Simulation summary

We ran HSE06+SOC on electrons in LuBiO4 (C2/c) and found that its thermoelectric power (TEP) at 300 K with doping of 1e+18 per cubic centimetre is -355 μV/K, its thermoelectric power (TEP) at 300 K with doping of 1e+19 per cubic centimetre is -170 μV/K and its thermoelectric power (TEP) at 300 K with doping of 1e+20 per cubic centimetre is -48 μV/K.
When Y₂H₂TeSe₃ (Pm) is calculated with PET-OMAD-S+D3(BJ) (machine-learned potential), the bulk modulus K is 31 GPa.
When RbTlAu₂Se₂ (Amm2) is calculated with r²SCAN+rVV10, the volume is 29.7 Å3/atom.
When a nearest-neighbor Na(Zn)–Hᵢ pair in sphalerite (ZnS) is calculated with HSE, the metastable (-/2-) double acceptor level above the valence band is 2.01 eV and the metastable (-/2-) double acceptor level below the conduction band is 1.37 eV.